| compound | method | valence band offset of BaMg2P2 with respect to GaSe [eV] | conduction band offset of BaMg2P2 with respect to GaSe [eV] |
|---|---|---|---|
| trigonal BaMg2P2(0001) on a GaSe(0001) (P63/mmc) substrate | r²SCAN+rVV10 with HSE06 band edges | 1.14 | 1.10 |